| crystal | symmetry | method | result |
|---|---|---|---|
| Mg2Ti3VN6 | P2/c | r2SCAN | unit cell volume 230.2 Å³; number of atoms in the cell 24 |
| HfNF | R-3m | r²SCAN+rVV10+SOC | unit cell volume (hexagonal axes) 205.0 Å³; number of atoms in the cell 18 |